| formula | symmetry | theory | result | expt. |
|---|---|---|---|---|
| Al2GaScO6 | R3 | r²SCAN | volumetric mass density 4.65 g/cm^3; ΔE vs. competing phases 52 meV/atom; cohesive energy 6.20 eV/atom | - |
| monoclinic BiLaOS2 | - | r²SCAN+rVV10 | volumetric mass density 6.22 g/cm^3; ΔE vs. competing phases -6 meV/atom; cohesive energy 5.14 eV/atom | - |
| BaHfSiO5 | C2/c | r²SCAN | volumetric mass density 6.19 g/cm^3; ΔE vs. competing phases 45 meV/atom; cohesive energy 6.82 eV/atom | - |
| Cu5Li2S5 | R3m | r²SCAN | volumetric mass density 4.29 g/cm^3; cohesive energy 3.66 eV/atom; electronic DOS g(EF) 0.65 per eV per atom | - |
| AlBiO3 | R3m | r²SCAN | volumetric mass density 8.40 g/cm^3; ΔE vs. competing phases 56 meV/atom; cohesive energy 5.14 eV/atom | AlBiO3 (perovskite, R3c): density 8.201 g/cm³ (from unit-cell volume) |
| AlReCa2P2 | Ibam | vdW-DF3-opt2 | volumetric mass density 5.39 g/cm^3; electronic DOS g(EF) 0.786 per eV per atom | - |
| BiCuF6 | R-3 | r²SCAN | volumetric mass density 7.21 g/cm^3; cohesive energy 3.48 eV/atom | - |
| NiCsO2 | C2/c | r²SCAN | volumetric mass density 4.24 g/cm^3; cohesive energy 4.07 eV/atom | - |
| CrO5S | P-1 | r²SCAN+rVV10 | volumetric mass density 3.46 g/cm^3; ΔE vs. competing phases 35 meV/atom; cohesive energy 4.73 eV/atom | - |
| RhCoSr2O6 | P-1 | r²SCAN+U | volumetric mass density 5.88 g/cm^3; ΔE vs. competing phases -9 meV/atom; electronic DOS g(EF) 0.19 per eV per atom | - |
| NaKSO4 | P3m1 | r²SCAN | volumetric mass density 2.73 g/cm^3; ΔE vs. competing phases 15 meV/atom; cohesive energy 4.30 eV/atom | - |
| WMgO4 | F-43m | r²SCAN | volumetric mass density 2.88 g/cm^3; ΔE vs. competing phases 104 meV/atom; cohesive energy 6.06 eV/atom | WMgO4 (P2/c): density 6841 kg/m³ |
| monoclinic ZrO2 | - | PBEsol | volumetric mass density 5.87 g/cm^3 | density 5.83 g/cm³ (monoclinic) |
| Hg5SSe4 | I-4m2 | PBEsol | volumetric mass density 7.928 g/cm^3; ⟨dNN⟩ 2.630 Å; cell length a 4.316 Å; c lattice constant 30.37 Å; average Hg-site bond length (4 nearest neighbors) 2.639 Å | - |
| La2Mg3Al | P4332 | r²SCAN | volumetric mass density 3.95 g/cm^3; ΔE vs. competing phases 9 meV/atom; cohesive energy 3.01 eV/atom; electronic DOS g(EF) 0.90 per eV per atom | - |
| ZnMo2Ti4Ge | R3m | r²SCAN | volumetric mass density 6.95 g/cm^3; cohesive energy 4.50 eV/atom; electronic DOS g(EF) 0.887 per eV per atom | - |
| Pb2OF2 | P42/nmc | r²SCAN | volumetric mass density 8.08 g/cm^3; ΔE vs. competing phases -12 meV/atom; cohesive energy 4.09 eV/atom | density 8.16 g/cm³ (single crystal, measured density) |
| Co2NaTeO6 | Fdd2 | r²SCAN+U | volumetric mass density 5.34 g/cm^3; ΔE vs. competing phases 71 meV/atom | - |
| OsTaSi | Pnma | PBE | volumetric mass density 14.71 g/cm^3; ΔE vs. competing phases -126 meV/atom; cohesive energy 7.59 eV/atom; electronic DOS g(EF) 0.63 per eV per atom | - |
| WKF6 | Immm | r²SCAN+U | volumetric mass density 2.99 g/cm^3; ΔE vs. competing phases 19 meV/atom | - |
| CeRhBi | Pnma | PBE | volumetric mass density 9.96 g/cm^3; ΔE vs. competing phases -84 meV/atom; cohesive energy 4.95 eV/atom | - |
| PaBO4 | I41/amd | r²SCAN | volumetric mass density 7.73 g/cm^3; ΔE vs. competing phases 12 meV/atom; cohesive energy 7.28 eV/atom | - |
| Pt15Cr3Gd2 | R-3m | r²SCAN | volumetric mass density 17.69 g/cm^3; cohesive energy 5.74 eV/atom; electronic DOS g(EF) 0.99 per eV per atom | - |
| LaSbO2I2 | Cm | r²SCAN+rVV10 | volumetric mass density 5.79 g/cm^3; ΔE vs. competing phases 14 meV/atom; cohesive energy 4.63 eV/atom | - |
| ThNaTeF3 | P3m1 | r²SCAN | volumetric mass density 6.46 g/cm^3; ΔE vs. competing phases 45 meV/atom; cohesive energy 5.22 eV/atom | - |
| Al2GaP2As | P3m1 | PBEsol | volumetric mass density 3.406 g/cm^3; ⟨dNN⟩ 2.379 Å; cell length a 3.912 Å; c lattice constant 9.582 Å; average Ga-site bond length (4 nearest neighbors) 2.405 Å | - |
| InSc2C MAX phase | - | r²SCAN | volumetric mass density 4.85 g/cm^3; ΔE vs. competing phases 4 meV/atom; cohesive energy 5.20 eV/atom; electronic DOS g(EF) 0.26 per eV per atom | - |
| SnCuLu | P63mc | PBE | volumetric mass density 9.48 g/cm^3; ΔE vs. competing phases -88 meV/atom; cohesive energy 4.16 eV/atom; electronic DOS g(EF) 0.15 per eV per atom | - |
| Ni3Sr2O6 | R-3c | r²SCAN+U | volumetric mass density 5.50 g/cm^3; ΔE vs. competing phases 206 meV/atom | - |
| laitakarite (Bi4Se3) | - | r²SCAN+rVV10 | volumetric mass density 8.30 g/cm^3; ΔE vs. competing phases 5 meV/atom; cohesive energy 2.92 eV/atom; electronic DOS g(EF) 0.04 per eV per atom | - |
| K3CsS4 | P-3m1 | r²SCAN+rVV10 | volumetric mass density 2.45 g/cm^3; ΔE vs. competing phases 11 meV/atom; cohesive energy 3.10 eV/atom | - |
| LiOs2Be7Si2 | R3m | r²SCAN | volumetric mass density 7.37 g/cm^3; cohesive energy 4.80 eV/atom; electronic DOS g(EF) 0.323 per eV per atom | - |